{"compound": "InN (indium nitride)", "method": "DFT-PBE", "volume of the conventional unit cell [Å³]": 63.95, "number of formula units Z": 2}
{"compound": "Heusler Co2SnTi", "method": "DFT-PBEsol", "unit cell volume [Å³]": 216.6, "number of formula units Z": 4, "volume per atom [Å³]": 13.53}
{"compound": "Be3Se4Te2Zn3", "space_group": "No. 156", "method": "SevenNet-0 (machine-learned potential)", "cell volume [Å³]": 266.9, "number of atoms in the cell": 12}
{"compound": "GaPt5", "space_group": "No. 189", "method": "DFT-r2SCAN", "unit cell volume (6 atoms) [Å³]": 90.92}
{"compound": "C4Ni2S6Ta7", "space_group": "No. 166", "method": "r2SCAN+rVV10", "unit cell volume (hexagonal axes) [Å³]": 803.7, "number of atoms in the cell": 57}
{"compound": "ordered Zr0.5Ti0.5O2", "space_group": "No. 26", "method": "MACE-MPA-0+D3(BJ) (machine-learned potential)", "conventional cell volume [Å³]": 221.0, "number of atoms in the cell": 12, "volume per atom [Å³]": 18.42}
{"compound": "RbMgTlF4", "space_group": "I4mm", "method": "DFT-PBEsol", "volume of the conventional unit cell [Å³]": 226.8, "number of atoms in the cell": 14}
{"compound": "Sc2Al", "space_group": "P63/mmc", "method": "PET-OMAD-S (machine-learned potential)", "volume of the unit cell (Z = 2) [Å³]": 123.9, "volume per atom [Å³]": 20.65}